| compound | symmetry | system | method | result |
|---|---|---|---|---|
| ordered Mg0.5Hg0.5SiAs2 | I-4 | argon interstitial (Ar_{i}) | the study of a defect (r2SCAN, against HSE06's band edges) | ΔH_f of the defect at E_F = E_VBM + E_g/2 in its most favorable growth limit 3.69 eV; energy to form the interstitial from its elemental reservoir at a mid-gap Fermi level 3.69 eV |
| Hg2CdTe3 | Cc | hydrogen interstitial (H_{i}) | the study of a defect (r2SCAN+rVV10, against HSE06's band edges) | ΔH_f of the defect at E_F = E_VBM + E_g/2 in its most favorable growth limit 1.34 eV |
| LiNbO3-type zinc metastannate | R3c | aluminum interstitial (Al_{i}) | the study of a defect (r2SCAN, against HSE06's band edges) | ΔH_f of the defect at E_F = E_VBM + E_g/2 in its most favorable growth limit -1.23 eV; energy to form the interstitial from its elemental reservoir at a mid-gap Fermi level -5.53 eV |
| Sc3IrO6 | R-3 | sodium interstitial (Na_{i}) | the study of a defect (r2SCAN, against HSE06's band edges) | ΔH_f of the defect at E_F = E_VBM + E_g/2 in its most favorable growth limit 3.53 eV; energy to form the interstitial from its elemental reservoir at a mid-gap Fermi level 1.43 eV |
| TlInS2 | C2/c | Cd on In's site | the study of a defect (r2SCAN+rVV10, against HSE06's band edges) | ΔH_f of the defect at E_F = E_VBM + E_g/2 in its most favorable growth limit 0.15 eV |
| silver metaborate | Cc | nitrogen dopant on an oxygen site (N_{O}) | the study of a defect (r2SCAN, against HSE06's band edges, with one trapped carrier's self-interaction removed) | ΔH_f of the defect at E_F = E_VBM + E_g/2 in its most favorable growth limit 4.45 eV |
| Cu2SiTe3 | Cc | hydrogen interstitial (H_{i}) | the study of a defect (r2SCAN, against HSE06's band edges) | ΔH_f of the defect at E_F = E_VBM + E_g/2 in its most favorable growth limit 1.08 eV |
| Ra3SiO | Pnma | lanthanum dopant on a radium site (La_{Ra}) | the study of a defect (r2SCAN+rVV10, against HSE06's band edges) | ΔH_f of the defect at E_F = E_VBM + E_g/2 in its most favorable growth limit 0.49 eV |
| zinc cyanamide | I-42d | chlorine interstitial (Cl_{i}) | the study of a defect (r2SCAN, against HSE06's band edges) | ΔH_f of the defect at E_F = E_VBM + E_g/2 in its most favorable growth limit 11.82 eV; Cl_i formation energy (E_F at midgap, elemental Cl reference) 9.34 eV |
| aluminum monoxycarbide | R-3m | arsenic dopant on an oxygen site (As_{O}) | the study of a defect (r2SCAN, against HSE06's band edges) | ΔH_f of the defect at E_F = E_VBM + E_g/2 in its most favorable growth limit 2.45 eV; formation energy of the defect on its preferred site (Fermi level at midgap, most favourable chemical potentials) 2.45 eV |
| orthorhombic aluminum molybdate | - | zinc dopant on an aluminum site (Zn_{Al}) | the study of a defect (r2SCAN, against HSE06's band edges, with one trapped carrier's self-interaction removed) | ΔH_f of the defect at E_F = E_VBM + E_g/2 in its most favorable growth limit 0.90 eV |
| ordered Mg0.5Hg0.5Se0.5S0.5 | R3m | phosphorus dopant on a sulfur site (P_{S}) | the study of a defect (r2SCAN+rVV10, against HSE06's band edges) | ΔH_f of the defect at E_F = E_VBM + E_g/2 in its most favorable growth limit 1.29 eV |
| α-magnesium sesquicarbide | - | cadmium interstitial (Cd_{i}) | the study of a defect (r2SCAN, against HSE06's band edges) | ΔH_f of the defect at E_F = E_VBM + E_g/2 in its most favorable growth limit 3.87 eV; energy to form the interstitial from its elemental reservoir at a mid-gap Fermi level 3.57 eV |
| YAgTe2 | P-421m | tellurium vacancy (V_{Te}) | the study of a defect (r2SCAN+rVV10, against HSE06's band edges) | ΔH_f of the defect at E_F = E_VBM + E_g/2 in its most favorable growth limit 2.78 eV |
| γ-yttrium disilicate | - | copper interstitial (Cu_{i}) | the study of a defect (r2SCAN, against HSE06's band edges) | ΔH_f of the defect at E_F = E_VBM + E_g/2 in its most favorable growth limit 2.45 eV; energy to form the interstitial from its elemental reservoir at a mid-gap Fermi level 2.45 eV |
| Be4Po3Se | Pmn21 | hydrogen interstitial (H_{i}) | the study of a defect (r2SCAN, against HSE06's band edges) | ΔH_f of the defect at E_F = E_VBM + E_g/2 in its most favorable growth limit 1.00 eV |
| ordered Mg0.5Cd0.5GeAs2 | I-4 | hydrogen interstitial (H_{i}) | the study of a defect (r2SCAN+rVV10, against HSE06's band edges) | ΔH_f of the defect at E_F = E_VBM + E_g/2 in its most favorable growth limit 1.47 eV |
| calcite-type GaBO3 | R-3c | interstitial Cu | the study of a defect (r2SCAN, against HSE06's band edges) | ΔH_f of the defect at E_F = E_VBM + E_g/2 in its most favorable growth limit 4.37 eV; Cu_i formation energy (E_F at midgap, elemental Cu reference) 4.37 eV |
| SrCu2SiSe4 | I-42m | interstitial H | the study of a defect (r2SCAN+rVV10, against HSE06's band edges) | ΔH_f of the defect at E_F = E_VBM + E_g/2 in its most favorable growth limit 1.21 eV |